[r2SCAN with HSE06 band edges] SnS₂ in No. 227, Nd substitutional on Sn (remark: further charges may be stable; 4f levels left out): transition level above valence band (+1/-1) = 0.50 eV, transition level below conduction band (+1/-1) = 1.57 eV
[r2SCAN with HSE06 band edges] Zn₂GaPN₄ in No. 82, Mn substitutional on Zn, site 2a at 0 0 0: transition level above valence band (+3/+2) = 0.02 eV, transition level below conduction band (+3/+2) = 3.86 eV
[DFT-HSE06] AgCdInS₃ in No. 8, antisite Cd on the Ag sublattice: transition level above valence band (+1/0) = 1.23 eV, transition level below conduction band (+1/0) = 0.02 eV
[DFT-HSE06] AgCdAlTe₃ in No. 8, antisite Cd on the Ag sublattice: transition level above valence band (+1/0) = 1.30 eV, transition level below conduction band (+1/0) = 0.02 eV